Simulation summary

Compound & Space group & Case & Theory & Remark & Energy of formation with atoms fixed at their unrelaxed positions [eV] & Change in total magnetization [μB] \\
\hline
cubic Co2MnSn & Fm-3m & V_Mn^0 center, under manganese-rich conditions & r2SCAN & ends as Co on Mn's site beside a vacancy of Co & 2.78 & 1.1 \\